Computed values

DFT (r2SCAN) gives Rh2CaGe2 in I4/mmm a real dielectric function ε1(633 nm) of 0.31 and an imaginary part of the dielectric function at 633 nm of 17. hybrid DFT (HSE06) predicts that Al3Ga2O8 in C2/m (remark: doubtful: it includes the strain energy of another functional's geometry) has an E_form of -2.41 eV atom⁻¹. DFT (r2SCAN) predicts that Cr3MnAl2 in P4mm has a bulk modulus of 93 GPa. r2SCAN+rVV10 predicts that Tc3RbBr10 in C2/m has a magnetic moment per atom of 0.00 Bohr magnetons per atom. r2SCAN+rVV10 gives KPu4Br8 in R-3m a me* (DOS) of 15 m₀, a Nc at 300 K of 1.4e+21 cm⁻³, an energy of the next same-spin conduction band above the lowest conduction band of 0.00 eV, a DOS effective mass m*_DOS (holes) of 15 m₀, a valence band effective density of states Nv at 300 K of 1.5e+21 cm⁻³ and a valence-band separation Ev1 − Ev2 within the VBM spin channel of 0.30 eV. DFT (r2SCAN) gives PuCdRb2O6 in Fm-3m a Cd 4d PDOS at EF (states/eV/Cd atom) of 0.076, a Pu 6d PDOS at EF (states/eV/Pu atom) of 0.006, a Pu 5f PDOS at EF (states/eV/Pu atom) of 0.32 and an O 2p PDOS at EF (states/eV/O atom) of 0.47. r2SCAN+rVV10 gives Sn3AuAs in C2/m a real dielectric function ε1(633 nm) of -0.74 and an imaginary part of the dielectric function at 633 nm of 21. r2SCAN+rVV10 predicts that Sn2UNaS6 in R3 has an absolute value of the spin moment μS at the U site (SOC included) of 1.12 μB and a spin contribution to the total magnetic moment with SOC of 0.93 μB per formula unit. DFT (PBEsol) predicts that Sc3Cu3SiSe8 in P-4 (remark: doubtful) has a static k value of 11.4. DFT (r2SCAN) gives copper(I) hexafluoroarsenate in P-31c a magnetic moment per atom of 0.00 Bohr magnetons per atom. r2SCAN+rVV10 predicts that Sr2PbCdCl8 in P2/m has a conduction-band effective mass along b of 0.50 m₀, an electron effective mass me* at 13° from c of 1.2 m₀ and a me* at 13° from the (100) plane normal of 9.8 m₀. DFT (r2SCAN) gives AlInCu2S2Se2 in P1 an atomic volume of 21.3 Å³/atom.